Computed values

We ran r2SCAN+rVV10 on 2-MnP4 and found that its cell volume is 144.1 Å³ and its number of formula units Z is 2.
We ran PBE on TaVP2 (space group Imm2) and found that its unit cell volume is 117.9 Å³, its number of formula units Z is 2 and its volume per atom is 14.74 Å³.
When Sn3SeO6 (space group P-1) is calculated with rev-vdW-DF2, the unit cell volume is 328.6 Å³ and the number of atoms in the cell is 20.
When Ge4Si (space group R-3m) is calculated with PET-OMat-S (machine-learned potential), the volume of the conventional unit cell (hexagonal axes) is 692.8 Å³, the number of formula units Z is 6 and the volume per atom is 23.09 Å³.
When HfTi2GeO8 (space group Imm2) is calculated with r²SCAN, the unit-cell volume is 256.4 Å³ and the number of formula units Z is 2.
When In2VAsSe6 (space group P1) is calculated with r2SCAN+rVV10, the unit cell volume is 1090 Å³ and the number of formula units Z is 4.
When NaAgZnCl4 (space group Imma) is calculated with r²SCAN, the conventional cell volume (28 atoms) is 647.1 Å³ and the volume per atom is 23.11 Å³.
We ran r²SCAN on MgZn2O3 (space group Cmc21) and found that its unit cell volume (Z = 4) is 283.4 Å³.
When Ir2SiO6 (space group P21) is calculated with r²SCAN, the unit cell volume (72 atoms) is 791.3 Å³.
When Li4BaBi2 (space group R-3m) is calculated with r2SCAN+D3(BJ), the unit-cell volume (hexagonal axes) is 534.4 Å³ and the number of atoms in the cell is 21.
When SnPtO4 (space group Cmmm) is calculated with r²SCAN, the unit cell volume is 138.0 Å³ and the number of formula units Z is 2.
We ran PBEsol on KAg2AsO4 (space group I222) and found that its unit cell volume is 243.3 Å³ and its number of atoms in the cell is 16.
When CsBrF (space group I4/mmm) is calculated with r2SCAN+rVV10, the cell volume V is 357.1 Å³ and the number of formula units Z is 4.
When SrCuScSe3 (space group Cmcm) is calculated with r²SCAN, the unit cell volume (Z = 4) is 545.5 Å³ and the volume per atom is 22.73 Å³.
When Al2PSb (space group P-4m2) is calculated with SevenNet-l3i5 (machine-learned potential), the volume of the conventional unit cell is 101.6 Å³ and the number of formula units Z is 1.
When TlAt (space group Fm-3m) is calculated with r2SCAN+rVV10, the unit cell volume (Z = 4) is 353.7 Å³.
We ran r2SCAN+D3(BJ) on Bi2STeCl2 (space group Cm) and found that its conventional cell volume is 365.6 Å³, its number of atoms in the cell is 12 and its volume per atom is 30.47 Å³.
When VPdS2 (space group P-6m2) is calculated with MACE-MPA-0 (machine-learned potential), the volume of the unit cell (Z = 1) is 65.21 Å³.
When InSc2AlN4 (space group P3m1) is calculated with PBE, the unit cell volume is 111.5 Å³, the number of formula units Z is 1 and the volume per atom is 13.94 Å³.
We ran PBEsol on YMn2Cu (space group R3m) (remark: doubtful: the run may have ended in a false, metastable or unconverged electronic or spin state) and found that its conventional cell volume (hexagonal axes, Z = 3) is 192.5 Å³.
We ran r2SCAN+D3(BJ) on matlockite-type BiOBr and found that its cell volume V is 125.7 Å³ and its number of atoms in the cell is 6.
When Sn5Si (space group Pm) is calculated with r²SCAN, the unit cell volume (72 atoms) is 2374 Å³ and the volume per atom is 32.97 Å³.
When La2Zn3Cd (space group P-6m2) is calculated with r²SCAN, the unit cell volume is 143.4 Å³ and the number of formula units Z is 1.
We ran r2SCAN+U on InTiMoO6 (space group P42nm) and found that its cell volume V (Z = 2) is 206.5 Å³ and its volume per atom is 11.47 Å³.